DFT results

According to r2SCAN meta-GGA, Mg₄KAsP₂ (space group P4/mmm, #123) has an electron effective mass for density of states calculations of 0.43 m₀, an effective conduction band density of states (300 K) of 7.1e+18 per cm³, an energy separation to the next conduction band of 1.31 eV, an effective mass (holes) of 0.91 m₀, a density-of-states mass md* for holes of 2.7 m₀ and a valence band effective density of states Nv at 300 K of 1.1e+20 per cm³.